First-principles data

Task: estimate the r²SCAN+U result for NiScAlO4 [Imma].
Answer: effective mass of electrons 1.70 m_e

Q: What does r²SCAN+rVV10 give for TlSnNb2S4 [Pmm2]?
A: The mean atomic volume is 21 A^3/atom.

Task: estimate the hybrid DFT (HSE06) result for AgBi2PdO6 [R3].
Answer: calculated energy band gap 0.6 eV

Q: What does r²SCAN+rVV10 give for RuSbTe<sub>4</sub> [P2/m]?
A: The formation enthalpy is -0.2 eV atom⁻¹.

Task: estimate the hybrid DFT (HSE06) result for PbCdO<sub>3</sub> [R-3].
Answer: calculated minimum direct band gap 1.14 eV, bandgap calculated with spin–orbit coupling (SOC) 1.13 eV and calculated smallest same-k valence-to-conduction gap with SOC 1.13 eV

Task: estimate the DFT (r2SCAN) result for ScZrCoNi [F-43m].
Answer: elastic shear modulus 60.6 GPa, tensile modulus 156 GPa, Poisson ratio 0.28, D<sub>calc</sub> 6.54 g/cm³, hydrostatic bulk modulus 120 GPa and A<sub>U</sub> 0.00

Q: What does DFT (r2SCAN) give for NiPdCu2 [P4/mmm]?
A: The absorptive part of the interband relative permittivity at 0.5 eV is 78, the absorptive part of the interband relative permittivity at 0.75 eV is 45, the absorptive part of the interband relative permittivity at 1 eV is 39, the absorptive part of the interband relative permittivity at 1.25 eV is 33, the absorptive part of the interband relative permittivity at 1.5 eV is 28 and the absorptive part of the interband relative permittivity at 2 eV is 18.

Q: What does DFT (r2SCAN) give for K<sub>3</sub>V<sub>5</sub>O<sub>14</sub> [P31m]?
A: The Fröhlich polaron constant α of conduction electrons is 4.62, the electron-polaron binding energy E<sub>b</sub> is 303 meV and the average energy of the polar longitudinal-optic modes is 66 meV.

Q: What does r²SCAN + SOC give for Na2C6O4Br2·4H2O [P-1]?
A: The intrinsic S at T = 900 K (DOS scattering model) is 877 μV/K.

Task: estimate the r²SCAN + SOC result for n-type conduction in Ge(SO<sub>4</sub>)<sub>2</sub> [C2/c].
Answer: maximum PF/τ at 300 K 5.2 ×10¹⁰ W/(m K² s), maximum PF/τ at 600 K 16 ×10¹⁰ W/(m K² s) and maximum PF/τ at 900 K 27 ×10¹⁰ W/(m K² s)

Task: estimate the DFT (r2SCAN) result for Pd<sub>8</sub>BiSb<sub>2</sub> [P-1].
Answer: first-neighbor distance r(Pd–Sb) 2.58 angstrom and first-neighbor distance r(Pd–Bi) 2.69 angstrom

Q: What does DFT (r2SCAN) give for a neutral Na-site vacancy (VNa) (site 1 of 2) in Na<sub>2</sub>CdMnCl<sub>6</sub> [R3] (30-atom supercell)?
A: The net spin magnetisation per cell is 14 μB and the largest single-site spin moment (m<sub>max</sub>) is 4.500 μB.

Task: estimate the DFT (r2SCAN) result for NaOsTeO6 [P312].
Answer: energy above the ground-state hull 0.0 meV per atom, cohesive energy (E<sub>coh</sub>) 4.44 eV atom⁻¹, D<sub>calc</sub> 6.12 g/cm³ and formation energy with SOC -1.264 eV atom⁻¹

Q: What does DFT (r2SCAN) give for SrCu<sub>2</sub>O<sub>3</sub> [Cmmm]?
A: The linear pressure coefficient of E<sub>g</sub> is 3.5 meV/GPa, the calculated volumetric deformation potential of the energy gap is -0.32 eV, the calculated a<sub>V</sub> (lowest direct gap) is -0.39 eV, the fractional change in magnetic moment per fractional change in volume is 0.08 and the hydrostatic bulk modulus is 89.6 GPa.

Task: estimate the DFT-PBEsol result for TiAgAl<sub>5</sub> [P4/mmm].
Answer: lowest ω<sub>opt</sub>(Γ) (< 0 if imaginary) 111.6 cm-1

Task: estimate the DFT (r2SCAN) result for Am<sub>2</sub>PoO<sub>2</sub> [I4/mmm].
Answer: first-neighbor distance r(Am–O) 2.32 angstrom and first-neighbor distance r(Am–Po) 3.56 angstrom

Q: What does r²SCAN+rVV10 give for R-3m PtCoO2(0001) on Pbca HfO2(011) (remark: this method failed a lab check: work of separation)?
A: The work of interfacial separation is 2.79 J/m^2.

Task: estimate the DFT (r2SCAN) result for ThTa<sub>2</sub>O<sub>7</sub> [C2/m].
Answer: phonon frequency ω of the mode with the highest Raman intensity 54 cm-1, percent of the area under the Raman spectrum due to the strongest band 17, scattering efficiency of the strongest Raman line 200 ×10⁻⁹ per cm per sr, total Raman scattering efficiency S 1200 ×10⁻⁹ per cm per sr and mean ε<sub>∞</sub> 4.97

Task: estimate the r²SCAN+U result for NiAl<sub>2</sub>O<sub>4</sub> [Cm].
Answer: mean atomic volume 9 A^3/atom

Q: What does DFT (r2SCAN) give for Gd<sub>3</sub>Au<sub>7</sub>Sn<sub>3</sub> [P6<sub>3</sub>/m]?
A: The elastic stiffness constant C<sub>11</sub> is 131 GPa, the elastic stiffness constant C<sub>12</sub> is 99.2 GPa, the elastic stiffness constant C<sub>13</sub> is 64.8 GPa, the elastic stiffness constant C<sub>33</sub> is 126 GPa and the elastic stiffness constant C<sub>44</sub> is 29.0 GPa.

Q: What does r²SCAN+rVV10 give for CaSnO<sub>3</sub>(01-12) [R-3] grown on Pr<sub>2</sub>O<sub>2</sub>S(01-11) [P-3m1]?
A: The work of interfacial separation is 1.17 J/m^2, the shortest nearest-neighbor distance across the interface is 2.09 angstrom and the interface dipole is -0.392 eV.

Task: estimate the DFT (r2SCAN) result for Rb<sub>3</sub>CoO<sub>2</sub> [Pnma].
Answer: avg. on-site spring constant k of Rb 38 N/m, avg. on-site spring constant k of Co 253 N/m and avg. on-site spring constant k of O 141 N/m

Task: estimate the r²SCAN with HSE06 band edges result for a F-site vacancy (VF) in elpasolite Cs<sub>2</sub>NaScF<sub>6</sub>.
Answer: number of unpaired electrons in the +1 charge state 0.00 and number of unpaired electrons in the 0 charge state 1

Q: What does DFT (r2SCAN) give for Ag<sub>2</sub>PbP<sub>2</sub>O<sub>7</sub> [P-1]?
A: The density-of-states mass of conduction electrons is 1.7 m_e, the N<sub>c</sub> at 300 K is 5.5e+19 cm⁻³, the E<sub>CB2</sub> − E<sub>CB1</sub> is 1.49 eV, the effective mass (holes) is 6.9 m_e, the hole DOS effective mass is 8.1 m_e and the effective density of states in the valence band at 300 K is 5.8e+20 cm⁻³.

Q: What does r²SCAN+rVV10 give for amorphous Ge34As15Se51 (remark: a learned potential made the glass)?
A: The c<sub>v</sub> (harmonic, 100 K) is 0.221 J g⁻¹ K⁻¹, the c<sub>v</sub> (harmonic, 150 K) is 0.267 J g⁻¹ K⁻¹, the c<sub>v</sub> (harmonic, 200 K) is 0.290 J g⁻¹ K⁻¹, the c<sub>v</sub> (harmonic, 250 K) is 0.302 J g⁻¹ K⁻¹, the c<sub>v</sub> (harmonic, 300 K) is 0.309 J g⁻¹ K⁻¹ and the c<sub>v</sub> (harmonic, 400 K) is 0.317 J g⁻¹ K⁻¹.

Task: estimate the DFT (r2SCAN) result for ScNiC<sub>2</sub> [P4/nmm].
Answer: elastic shear modulus 100 GPa, tensile modulus 257 GPa, Poisson ratio 0.28, D<sub>calc</sub> 5.22 g/cm³, hydrostatic bulk modulus 197 GPa and A<sub>U</sub> 0.65

Q: What does DFT-PBEsol give for Ta<sub>2</sub>Pd [Fmmm]?
A: The lowest ω<sub>opt</sub>(Γ) (< 0 if imaginary) is 87.07 cm-1.

Q: What does r²SCAN shifted to the HSE06 gap give for Tm<sub>4</sub>(Te<sub>4</sub>O<sub>10</sub>)(SO<sub>4</sub>)<sub>4</sub> [P-1]?
A: The refractive index extrapolated to infinite wavelength is 1.77, the high-frequency dielectric constant is 3.15, the n at 589 nm is 1.80, the birefringence in the long-wavelength limit is 0.091, the 589 nm birefringence is 0.102 and the Abbe number is 41.

Q: What does DFT (r2SCAN) give for YCoRu [Imma]?
A: The bulk modulus B is 134 GPa.

Task: estimate the r²SCAN+rVV10 result for Rb<sub>3</sub>TlNp<sub>2</sub>Se<sub>6</sub> [C2/m].
Answer: formation enthalpy -1.5 eV atom⁻¹

Q: What does r²SCAN with HSE06 band edges give for C at the O position (CO) in W<sub>2</sub>O<sub>3</sub>(PO<sub>4</sub>)<sub>2</sub> [Pnma] (Wyckoff position 4c at (0.33, 0.25, 0.52)) (remark: further charges may be stable)?
A: The 300 K emission peak width (FWHM) for capture of a VBM hole by the +1 charge state is 0.85 eV.

Q: What does DFT (r2SCAN) give for LaPu<sub>4</sub>S<sub>5</sub> [C2/m]?
A: The mean atomic volume is 23 A^3/atom.